r2SCAN+rVV10 predicts that BaO₆Cl₂(010) surface (Fdd2) (10.0 Å thick) has an E_vac − E_CBM of 1.48 eV.
r2SCAN+SOC gives In₂NAs(110) surface (Pmc2₁) (10.1 Å thick) an E_vac − E_CBM of 4.50 eV.